{"formula": "Cd₄S₃Te", "sg": "Pmm2", "xc": "DFT (PBE)", "cell volume V [Å³]": 226.8, "number of formula units Z": 1}
{"formula": "KCu₄AsS₄", "sg": "P2₁", "xc": "r²SCAN+rVV10", "cell volume V (20 atoms) [Å³]": 378.4, "volume per atom [Å³]": 18.92}
{"formula": "SrAgSi", "sg": "P6̄m2", "xc": "DFT (PBE)", "cell volume V (Z = 1) [Å³]": 76.20}
{"formula": "TiAlN2", "sg": "I41/amd", "xc": "PET-OMat-S (machine-learned potential)", "cell volume V (Z = 4) [Å³]": 146.0}